Q: What does r2SCAN give for CaCoF5 (C2/m, No. 12)?
A: The volume of the unit cell is 203.6 Å³ and the number of atoms in the cell is 14.

Task: estimate the rigid-ion Morse (force field) result for Sc2TiO5 (Cmcm).
Answer: unit cell volume (32 atoms) 407.1 Å³

Task: estimate the LDA result for Sc2AlN3 (Immm, No. 71).
Answer: conventional cell volume (Z = 2) 120.4 Å³

Q: What does PBE give for NaH (Fm-3m)?
A: The volume of the conventional unit cell is 112.5 Å³ and the number of formula units Z is 4.

Q: What does rev-vdW-DF2 give for GeAs2S (P-3m1)?
A: The volume of the conventional unit cell is 180.2 Å³ and the number of atoms in the cell is 8.

Task: estimate the r2SCAN result for RbXeF7 (Cm, No. 8).
Answer: unit-cell volume 301.9 Å³ and number of atoms in the cell 18

Q: What does r2SCAN give for TaCoRuPt (Pmmm, No. 47)?
A: The unit-cell volume is 56.76 Å³, the number of atoms in the cell is 4 and the volume per atom is 14.19 Å³.

Task: estimate the r2SCAN result for Mg2PtTe (R-3m).
Answer: unit cell volume (hexagonal axes) 267.2 Å³, number of formula units Z 3 and volume per atom 22.27 Å³

Task: estimate the rev-vdW-DF2 result for Zr3Te4S2 (P3m1, No. 156).
Answer: volume of the unit cell 247.6 Å³ and number of formula units Z 1

Q: What does r2SCAN give for Ti2TcFe (Fm-3m)?
A: The cell volume (16 atoms) is 223.0 Å³ and the volume per atom is 13.94 Å³.

Task: estimate the HSE06 result for MgSnSb2O8 (C2/m).
Answer: volume of the conventional unit cell (24 atoms) 328.6 Å³ and volume per atom 13.69 Å³

Task: estimate the PET-OMAD-S (machine-learned potential) result for In3GaSb4 (R3m).
Answer: cell volume V (hexagonal axes) 793.8 Å³ and number of atoms in the cell 24

Q: What does r2SCAN give for Ba2La4SO7 (R3m, No. 160)?
A: The unit-cell volume (hexagonal axes) is 909.3 Å³ and the number of formula units Z is 3.

Task: estimate the SevenNet-l3i5 (machine-learned potential) result for Nb2WCN2 (Pm, No. 6).
Answer: cell volume (6 atoms) 69.78 Å³

Q: What does PBEsol give for LiGdO2 (I4_1/amd, No. 141)?
A: The unit cell volume (16 atoms) is 212.1 Å³.

Q: What does r2SCAN give for Tl3Y2CrS6 (C2/m, No. 12)?
A: The conventional cell volume (Z = 2) is 584.6 Å³.